According to DFT (r2SCAN), ScCuF5 (C2/c, No. 15) has a phonon contribution to the entropy (T = 50 K) of 12.6 J/(mol K), a phonon contribution to the entropy (T = 100 K) of 45.5 J/(mol K), a phonon contribution to the entropy (T = 200 K) of 112.7 J/(mol K), a phonon contribution to the entropy (T = 298 K) of 166.6 J/(mol K), a phonon contribution to the entropy (T = 600 K) of 277.2 J/(mol K) and a phonon contribution to the entropy (T = 1000 K) of 364.0 J/(mol K).
At the DFT (r2SCAN) level, CaAs2O6 (P-31m, No. 162) shows a phonon contribution to the entropy (T = 50 K) of 5.4 J/(mol K), a phonon contribution to the entropy (T = 100 K) of 26.1 J/(mol K), a phonon contribution to the entropy (T = 200 K) of 81.0 J/(mol K), a phonon contribution to the entropy (T = 298 K) of 134.1 J/(mol K), a phonon contribution to the entropy (T = 600 K) of 261.0 J/(mol K) and a phonon contribution to the entropy (T = 1000 K) of 368.1 J/(mol K).